* NbCoZn (space group No. 189): r²SCAN cell volume V (Z = 3) 125.1 Å³
* Mg6In2N (space group Fm-3m): r2SCAN+SOC cell volume V (Z = 4) 689.3 Å³
* SrHI3O9 (space group No. 14): r2SCAN+D4 cell volume V 821.0 Å³, number of atoms in the cell 56, volume per atom 14.66 Å³
* Eu2IrPt3 (space group No. 166): MACE-MPA-0 (machine-learned potential) cell volume V (hexagonal axes, Z = 3) 349.6 Å³
* RhO2H (space group No. 58): r²SCAN cell volume V (16 atoms) 146.6 Å³, volume per atom 9.160 Å³
* In3Al6BC2 (space group No. 12): GGA-PBEsol cell volume V (24 atoms) 398.6 Å³
* K2CaSn2S4 (space group No. 12): r2SCAN+rVV10 cell volume V (18 atoms) 535.0 Å³
* AgCu2Cl4 (space group P-42m): GGA-PBEsol cell volume V 157.8 Å³, number of atoms in the cell 7
* La2Pd2PAsO2 (space group P4mm): MACE-MPA-0 (machine-learned potential) cell volume V (Z = 1) 144.0 Å³
* LiNi3C (space group Pm-3m): r²SCAN cell volume V 51.55 Å³, number of atoms in the cell 5
* Zn3Si7P6 (space group No. 217): r²SCAN cell volume V 1235 Å³, number of atoms in the cell 64, volume per atom 19.29 Å³
* AcCuO2 (space group R-3m): r2SCAN+rVV10 cell volume V (hexagonal axes) 234.8 Å³, number of atoms in the cell 12
* KBiHf2O6 (space group No. 38): MACE-MPA-0 (machine-learned potential) cell volume V 290.3 Å³, number of atoms in the cell 20
* LuGa2AlO6 (space group R3): r²SCAN cell volume V (hexagonal axes, Z = 3) 310.0 Å³, volume per atom 10.33 Å³
* AlB7P8 (space group Pmm2): PET-MAD-S 1.6+D3(BJ) (machine-learned potential) cell volume V 271.1 Å³, number of formula units Z 1
* LiHIBr (space group No. 8): r²SCAN cell volume V 217.5 Å³, number of atoms in the cell 8
* Ga2AlBP4 (space group No. 38): MACE-MPA-0 (machine-learned potential) cell volume V 296.1 Å³, number of formula units Z 2
* ordered Na0.5Li0.5F (space group No. 141): r²SCAN cell volume V 162.6 Å³, number of atoms in the cell 16, volume per atom 10.16 Å³
* PrOF (space group P4/nmm): SevenNet-l3i5 (machine-learned potential) cell volume V 83.06 Å³, number of atoms in the cell 6
* In4Ga3AlP8 (space group P-4m2): GGA-PBEsol cell volume V 362.6 Å³, number of atoms in the cell 16
* Na2TaNbO6 (space group R-3): GGA-PBEsol cell volume V (hexagonal axes, 30 atoms) 355.6 Å³
* BeZn3Te4 (space group No. 160): GGA-PBEsol cell volume V (hexagonal axes) 634.5 Å³, number of atoms in the cell 24
* CsBi2CuS4 (space group No. 36): r2SCAN+rVV10 cell volume V 827.5 Å³, number of atoms in the cell 32
* Ni2Cu (space group No. 139): GGA-PBEsol cell volume V 64.06 Å³, number of formula units Z 2
* MgZnSe2 (space group No. 31): r2SCAN+rVV10 cell volume V 193.5 Å³, number of formula units Z 2
* Ba2HfS4 (space group No. 139): DFT-LDA cell volume V 363.1 Å³, number of atoms in the cell 14, volume per atom 25.93 Å³
* Ta2Fe3Co (space group P63/mmc): GGA-PBE cell volume V (Z = 2) 154.9 Å³
* NdTaS3 (space group No. 28): GGA-PBE cell volume V 416.6 Å³, number of atoms in the cell 20, volume per atom 20.83 Å³
* Sb (space group P4/mmm): PET-MAD-S 1.6 (machine-learned potential) cell volume V (1 atom) 29.29 Å³, volume per atom 29.29 Å³
* Cs2RbAl2AsSe3 (space group No. 62): r2SCAN+rVV10 cell volume V 1189 Å³, number of formula units Z 4
* ordered PbTe0.25Se0.75 (space group No. 221): PET-OMAD-S (machine-learned potential) cell volume V 238.8 Å³, number of atoms in the cell 8
* SrOs2O6 (space group No. 51): r²SCAN cell volume V (18 atoms) 229.7 Å³, volume per atom 12.76 Å³